DFT results

[r2SCAN+rVV10] PbLa3Sb4Se4S8 (space group P1), (101)-oriented surface: surface energy = 0.44 J m-2
[DFT-HSE06] sodium hexafluoroniobate (space group Fm-3m): lowest optical phonon frequency at Γ (imaginary shown as negative) = 16.65 1/cm
[r2SCAN+rVV10] Cs2MnNp2Se6 (space group C2/m): convex hull distance ΔE_hull = 47 meV/atom, cohesive energy = 4.31 eV/atom, mass density = 5.73 g/cm^3, DFT+SOC formation energy = -1.480 eV/atom
[PET-MAD-S 1.6 (machine-learned potential)] Sr2RuRhSi2 (space group P-4m2), neutral B in an interstitial position, vs. pure elements, 24 atoms/cell: defect formation enthalpy ΔHf = 1.43 eV